DFT results

Ba2MgSe3 in Pnma / r²SCAN+rVV10 / total magnetic moment per formula unit: 0.00 μB
Re2Si in #139 / r2SCAN / total magnetic moment per formula unit: 0.00 μB
β-CrK2O4 / r2SCAN / total magnetic moment per formula unit: 0.00 μB
CoHfTa2O8 in P2 / r2SCAN (remark: another spin order may be lower) / total magnetic moment per formula unit: 3.0 μB
IrCe6O12 in #148 / EV93 (remark: another spin order may be lower) / total magnetic moment per formula unit: 3.00 μB
Ru2Mo2N in #194 / r2SCAN / total magnetic moment per formula unit: 0.00 μB
SnFeTh2N2As2 in #115 / BEEF-vdW (remark: another spin order may be lower) / total magnetic moment per formula unit: 2.03 μB
GaZn3Ir2Fe4Ru2Ti4 in #42 / r2SCAN (remark: doubtful; another spin order may be lower) / total magnetic moment per formula unit: 6.29 μB